Crystal	Symmetry	Case	Functional	Remark	Result
SbScSe2Te	No. 160	two-dimensional crystal, 1 layer	PBE+D3(BJ)	-	cleavage energy 0.5 J/m^2
MgAlCrO4 spinel	No. 74	double counting: following, kelvin: 600	PBEsol+DMFT at 600 K, paramagnetic	-	maximum persistent local moment μ_loc (one Cartesian component, paramagnetic DMFT) 2.9 μ_B; maximum instantaneous local moment along a single axis (DMFT) 3.07 μ_B
Na3AlF6	No. 225	-	HSE06	-	computed minimum direct energy gap 8.40 eV
TiS2	P-3m1	sheet, 1 layer	optB88-vdW	-	cleavage energy 0.5 J/m^2
hexagonal close-packed Re	-	-	AM05	doubtful	average Fermi velocity 5.177 10⁵ m/s
KAg4Br5	No. 20	-	r2SCAN+rVV10	-	atomic volume 25 Å³/atom
Ba(SeH)2	No. 62	-	r2SCAN+rVV10	-	ΔH_f -1.0 eV atom⁻¹
CaBi2	No. 63	-	r2SCAN+rVV10	-	ΔH_f -0.6 eV atom⁻¹